{"formula": "tetragonal IrZr10Sb5", "sg": "I422, tetragonal", "xc": "DFT-r2SCAN", "width of the hyperbolic region [eV]": 0.00, "average interband dielectric loss factor ε″ over the 800–2500 nm band": 43}
{"formula": "CsKPdO2", "sg": "C2/m", "xc": "MACE-MPA-0 (machine-learned potential)", "lowest zone-center optical phonon frequency (negative if imaginary) [1/cm]": 45.82}
{"formula": "monoclinic Ta4Si", "sg": "C2, monoclinic", "xc": "DFT-r2SCAN", "formation energy per atom [eV per atom]": -0.30}
{"formula": "orthorhombic Al2PdLa", "sg": "Cmcm, orthorhombic", "xc": "DFT-r2SCAN", "formation energy per atom [eV per atom]": -0.78}
{"formula": "triclinic ZnMn6Nb2Ti3", "sg": "P-1, triclinic", "xc": "DFT-r2SCAN", "N(E_F) [per eV per atom]": 0.68}
{"formula": "Ag3Au", "sg": "Pmmm", "xc": "DFT-r2SCAN", "d_NN(Ag–Ag) [Å]": 2.88, "d_NN(Au–Au) [Å]": 2.89}
{"formula": "LiRuPdSi", "sg": "F-43m", "xc": "DFT-r2SCAN", "density of states at the Fermi energy [per eV per atom]": 0.28}
{"formula": "orthorhombic Ir3Fe5", "sg": "Cmmm, orthorhombic", "xc": "DFT-r2SCAN", "K_0 [GPa]": 236}
{"formula": "Fe2SBr2", "sg": "P-1", "xc": "r2SCAN+rVV10", "magnetic moment [μB/atom]": 0.00}
{"formula": "orthorhombic ordered HfS0.5Se1.5", "sg": "Pmn21, orthorhombic", "case": "sheet, 1 ML", "xc": "rVV10", "energy of cleavage [J/m^2]": 0.35}
{"formula": "tetragonal PtS", "sg": "P42/m, tetragonal", "xc": "r2SCAN with spin-orbit coupling", "E_inv (r2SCAN, negative for inverted bands) [eV]": 0.41}
{"formula": "trigonal FeLuTeO6", "sg": "P-31c, trigonal", "xc": "r2SCAN+U", "electron effective mass in the ab plane [m0]": 15}